DFT results

* Ge$_2$Si$_3$C$_3$ (P3m1), +1.5% [11$\bar{2}$0]/[1$\bar{1}$00] shear strain: r²SCAN mean distance to the nearest neighbour 1.985 Å, shortest distance from Si to its first shell of neighbours 1.893 Å, longest distance from Si to its first shell of neighbours 2.334 Å
* Sc2NiZn (P4/mmm): HSE06 computed band gap 0.00 eV
* P42/mnm GeO2(110) on P-4m2 AlInP2(100) [zincblende (110)]: r²SCAN+rVV10 with HSE06 band edges valence offset (film less substrate) -2.30 eV, conduction offset (film less substrate) -0.74 eV
* Y$_5$AgSi$_2$ (I4/mcm): r²SCAN interband ε2 (3 eV) 7.8, interband ε2 (5 eV) 7.4
* Rb$_2$BaLaF$_8$ (I$\bar{4}$m2): r²SCAN energy of formation -3.48 eV per atom
* Pb6CdTe7 (R-3): r²SCAN+rVV10 density 8.03 g/cm³, energy above competing phases 24 meV/atom, cohesive energy 3.15 eV/atom
* GdTl (P4/mmm): r²SCAN energy of formation -0.48 eV per atom
* Y6CoIn2 (Fm-3m): r²SCAN nearest neighbours (Y–Co) 2.53 Å, nearest neighbours (Y–In) 3.55 Å
* CdMg$_2$S$_2$Se (R3m), at 8 GPa: HSE06 lowest optical phonon at the zone centre (negative if imaginary) 30.30 cm⁻¹
* HoRh2B2C (I4/mmm): r²SCAN plasma energy 4.7 eV, root mean square Fermi speed 0.56 ×10⁶ m/s, states of both spins at Fermi level 0.34 per eV per atom, electron phonon coupling lambda 0.41, transport electron phonon coupling 0.43, phonon energy below which half of the transport coupling lies 19 meV
* YScO$_3$ (P6$_3$cm), Y vacancy (VY), 4b site (1/3, 2/3, 0.04), under the growth conditions most favorable for the defect: r²SCAN with HSE06 band edges formation energy with Fermi level at valence band top (charge +3) 4.20 eV, formation energy with Fermi level at valence band top (charge +2) 4.50 eV, formation energy with Fermi level at valence band top (charge +1) 5.27 eV, formation energy with Fermi level at valence band top (charge 0) 6.78 eV, formation energy with Fermi level at valence band top (charge -1) 8.54 eV, formation energy with Fermi level at valence band top (charge -2) 9.29 eV
* B$_2$Ga$_2$Al$_3$Sb$_7$ (R3m): PET-OMat-S (machine-learned potential) bulk modulus 53 GPa
* Mg$_2$Pt$_3$Sb (R$\bar{3}$m): r²SCAN (remark: metallic, and in good metals electrons carry most of the heat) bulk over shear modulus 2.58, longitudinal sound speed 4.36 km/s, transverse sound speed 2.20 km/s, mean sound speed 2.47 km/s, Debye temperature 280 K, minimum lattice thermal conductivity 0.71 W/(m K)
* C$_6$H$_{16}$B$_2$Cl$_4$N$_2$ (P$\bar{1}$), +3% isotropic strain within the (001) plane: HSE06+BSE binding energy of the lowest direct exciton 1.768 eV, energy of the lowest bright exciton 6.068 eV, refractive index at 589 nm with excitons 1.690
* C15 ZrCr2 (Fd-3m): r²SCAN+rVV10 (remark: in the listed cell's axes, as a mean over any domains of the calculated I4_1/amd structure) elastic constant C11 152 GPa, elastic constant C12 34.1 GPa, elastic constant C13 34.1 GPa, elastic constant C33 152 GPa, elastic constant C44 60.0 GPa, elastic constant C66 60.0 GPa
* GdOI (P4/nmm): r²SCAN+rVV10 energy above hull 0.0 meV/atom, cohesive energy 5.86 eV/atom, density 6.90 g/cm³, formation energy with spin-orbit coupling -2.986 eV/atom
* Na$_2$MgZrSe$_4$ (P2/m): RS-DDH computed widest gap near the Fermi level 1.493 eV, computed gap between filled and empty levels 1.493 eV
* NiRhIr6 (P4/mmm): r²SCAN states at the Fermi level per eV per atom of its element (Ni 3d) 0.75, states at the Fermi level per eV per atom of its element (Rh 4d) 0.75, states at the Fermi level per eV per atom of its element (Ir 5d) 0.83
* Sc4SbN3 (P63/mmc): r²SCAN electrons per atom (filled shells, Sc 3d) 1.6, band centre from the Fermi level (filled shells, Sc 3d) -3.59 eV, electrons per atom (filled shells, Sb 5s) 1.6, band centre from the Fermi level (filled shells, Sb 5s) -10.28 eV, electrons per atom (filled shells, Sb 5p) 3.6, band centre from the Fermi level (filled shells, Sb 5p) -3.91 eV
* RbCuF$_5$ (P4/mmm): r²SCAN volume 16.4 Å³ per atom
* LaYNi4In2 (Pmm2): r²SCAN plasma frequency 3.57 eV, rms Fermi velocity 4.45 ×10⁵ m/s, resistivity times mean free path 18.3 ×10⁻¹⁶ Ω m², lowest plasma frequency 3.17 eV, highest plasma frequency 4.06 eV, resistivity times mean free path along best axis 14.1 ×10⁻¹⁶ Ω m²
* MgAl2Te3Se (P1): r²SCAN+rVV10 and r²SCAN electron Frohlich coupling 0.606, electron polaron binding 22 meV, electron polaron mass 0.48 m_e, mean longitudinal polar phonon 36 meV
* ordered Na$_{0.5}$Li$_{1.5}$Ge (Pnma): r²SCAN permittivity at 633 nm (ε1) 4.4, permittivity at 633 nm (ε2) 5.1
* Ag$_2$ZnSnS$_4$ (I$\bar{4}$2m), Ni substitutional on Sn (NiSn): HSE06 transition level above valence band (0/-1) 0.35 eV, transition level below conduction band (0/-1) 0.99 eV, transition level above valence band (-1/-2) 1.03 eV, transition level below conduction band (-1/-2) 0.32 eV